Calculated properties

vanadium pentoxide (V2O5) (space group Pmmn) by a calculation of effective masses (r²SCAN on HSE06's structure, without spin-orbit coupling) => electron mass in the lightest direction 2.07 mₑ, electron mass in the heaviest direction 31.51 mₑ, density-of-states mass of the electrons 4.88 mₑ, electrons' distance to the next band at their edge 0.19 eV, electrons' least distance to the next band, among the states near their edge 0.00 eV, distance from the electrons' edge to the other spin's 0.00 eV